Compound & Space group & System & Theory & Frequency below which phonons contribute 50% of κL in 100 nm grains [cm⁻¹] & Frequency below which phonons contribute 90% of κL in 100 nm grains [cm⁻¹] \\
\hline
Ba2IrTaO6 & Fm-3m & absolute temperature 300 K & r2SCAN & 124 & 315 \\